Simulation summary

With BLYP, we obtain for a neutral V(In) center in Zr2PtPdCu2In2 (P-4m2) (relative to the pure elements, supercell of 32 atoms) (remark: doubtful: it includes the strain energy of another functional's geometry) a formation energy of 0.3 eV.
With r2SCAN meta-GGA, we obtain for Mg3RuO6 (R-3) (at a temperature of 300 K) a median mean free path of heat carriers of 20 nm, a median group velocity of heat-carrying phonons of 3.7 km s⁻¹ and a thermal-conductivity-weighted median phonon lifetime of 4.7 ps.
Calculations on CeFe4Al8 (I4/mmm) with r2SCAN meta-GGA yield a 400–700 nm absorption cross section per volume of a sphere in water in the small-particle limit of 13 μm²/μm³ and a 700–1350 nm absorption cross section per volume of a sphere in water in the small-particle limit of 4.4 μm²/μm³.
With GGA-PBEsol, we obtain for cubic aluminum antimonide a compression modulus of 54 GPa. Measurements on AlSb (F-43m) find a bulk modulus of 58.2 GPa (zincblende).
With r2SCAN meta-GGA, we obtain for CaLa2Ag9 (R-3m) a 400–700 nm absorption cross section per volume of a sphere in water in the small-particle limit of 30 μm²/μm³ and a 700–1350 nm absorption cross section per volume of a sphere in water in the small-particle limit of 3.6 μm²/μm³.
With r2SCAN meta-GGA, we obtain for MgNb2Pt9 (P4/mmm) a principal EFG component V_zz at the Mg site of 0.33 ×10²¹ V/m², a (V_xx − V_yy)/V_zz at the Mg site of 0.00, a Mg NQCC (absolute value) of 1.59 MHz, a highest pure quadrupole resonance frequency of magnesium of 0.478 MHz, a principal EFG component V_zz at the Nb site of 0.60 ×10²¹ V/m² and a (V_xx − V_yy)/V_zz at the Nb site of 0.00.
Calculations on diuranium oxide phosphate (U2O(PO4)2) (Cmce) with r2SCAN+U and HSE06 yield a position of the strongest infrared absorption band of 1117 cm^-1, an integrated IR intensity (strongest peak) of 3284 km/mol, a total integrated IR intensity of 15777 km/mol and a maximum polar-mode LO frequency ω_LO of 1250 cm^-1.
Calculations on Sr2NiIr3As4 (P-4m2) with r2SCAN meta-GGA yield an electron occupation of the 4p subshell per arsenic atom of 3.7 and a normalized first moment of the occupied As 4p projected density of states about E_F of -4.42 eV.
With HSE06 hybrid DFT, we obtain for Cs2AgVBr6 (Fm-3m) a max abs(m) in V atomic spheres of 1.86 Bohr magnetons.
With r2SCAN meta-GGA, we obtain for Au2Zn3 (Fdd2) an Au–Zn nearest-neighbor distance of 2.64 Å.
With r2SCAN meta-GGA, we obtain for YMgPdIn (F-43m) a Mg–Pd nearest-neighbor distance of 3.02 Å, an Y–In nearest-neighbor distance of 3.02 Å and an Y–Pd nearest-neighbor distance of 3.02 Å.
Calculations on mobile electrons in BaAg2GeSe3S (P1) with HSE06 + spin-orbit coupling yield a thermopower S with 1e+18 carriers/cm³ at 300 K of -418 uV/K, a thermopower S with 1e+19 carriers/cm³ at 300 K of -225 uV/K, a thermopower S with 1e+20 carriers/cm³ at 300 K of -76 uV/K and a thermopower S with 1e+21 carriers/cm³ at 300 K of -33 uV/K.
With HSE06 hybrid DFT, we obtain for CaRu2O6 (P-31m) a calculated lowest direct bandgap of 2.52 eV.
Calculations on C16H28N2O16S2 (P-1) with r2SCAN+rVV10 yield a principal EFG component V_zz at the N site of 2.77 ×10²¹ V/m², a (V_xx − V_yy)/V_zz at the N site of 0.09, a N NQCC (absolute value) of 1.37 MHz, a highest pure quadrupole resonance frequency of nitrogen of 1.06 MHz, a principal EFG component V_zz at the S site of -1.53 ×10²¹ V/m² and a (V_xx − V_yy)/V_zz at the S site of 0.63.
Calculations on RbPbCo2Cl8 (R-3) with r2SCAN+U+rVV10 yield a principal EFG component V_zz at the Rb site of 0.06 ×10²¹ V/m², a Rb NQCC (absolute value) of 0.184 MHz, a highest pure quadrupole resonance frequency of rubidium of 0.093 MHz, a principal EFG component V_zz at the Pb site of -0.62 ×10²¹ V/m² and a (V_xx − V_yy)/V_zz at the Pb site of 0.04.
Calculations on Sm2AlS (Cmcm) with r2SCAN meta-GGA yield a compression modulus of 70 GPa.